{"compound": "AgZn2InS4 (silver zinc indium sulfide)", "space_group": "I-42m, #121", "measured": "Ag0.5In0.5ZnS2 (alloy): optical gap = 1.95 eV (solid solution of ZnS and AgInS2)", "method": "DD-r2SCANH with spin-orbit coupling", "computed bandgap [eV]": 2.6}
{"compound": "CaCrP2O7", "space_group": "P21/c, #14", "method": "r2SCAN+U", "electron band mass [m₀]": 5.90}
{"compound": "SrAuP", "space_group": "P213", "system": "(001) surface, 9.8 Å film", "method": "HLE16", "surface electron affinity [eV]": 3.8}
{"compound": "Ti4CSb", "space_group": "C2/c", "system": "121Sb Mössbauer spectrum", "method": "DFT-r2SCAN", "Sb isomer shift relative to InSb [mm/s]": 1.70, "nuclear quadrupole coupling constant of antimony [mm/s]": -3.13, "EFG V_zz (Sb) [×10²¹ V/m²]": 7.14, "EFG asymmetry parameter η at the Sb site": 0.62}
{"compound": "MnInZrS3 (manganese indium zirconium sulfide)", "space_group": "Cmcm, #63", "method": "DFT-r2SCAN", "mean Bader charge on manganese atoms [e]": 1.01, "mean Bader charge on indium atoms [e]": 0.72, "mean Bader charge on zirconium atoms [e]": 1.98, "mean Bader charge on sulfur atoms [e]": -1.24}
{"compound": "CoGeS", "space_group": "P21/c, #14", "method": "HSE06 with spin–orbit coupling", "intrinsic conductivity normalised by the scattering time τ along the axis of highest σ at room temperature [×10¹⁸ per Ω m s]": 0.0029, "intrinsic conductivity normalised by the scattering time τ along the axis of highest σ at 600 K [×10¹⁸ per Ω m s]": 0.40, "intrinsic conductivity normalised by the scattering time τ along the axis of highest σ at 900 K [×10¹⁸ per Ω m s]": 2.6, "second-largest eigenvalue of the σ/τ tensor at zero doping and 300 K [×10¹⁸ per Ω m s]": 0.0023, "second-largest eigenvalue of the σ/τ tensor at zero doping and 600 K [×10¹⁸ per Ω m s]": 0.33, "second-largest eigenvalue of the σ/τ tensor at zero doping and 900 K [×10¹⁸ per Ω m s]": 2.2}
{"compound": "K2RhO2F", "space_group": "P-3m1, #164", "method": "DFT-PBEsol", "lowest ω_opt(Γ) (< 0 if imaginary) [cm⁻¹]": 102.1, "direction-averaged optical dielectric constant": 5.157, "directionally averaged long-wavelength refractive index": 2.271, "n_e − n_o": -0.749}
{"compound": "BaMg2As2 (barium magnesium arsenide)", "space_group": "Fddd, #70", "method": "r2SCAN+rVV10 shifted to the HSE06 gap", "real part of the refractive index for E ∥ a at 589 nm": 3.29, "b-axis refractive index at 589 nm": 3.56, "n (E ∥ c, λ = 589 nm)": 3.20}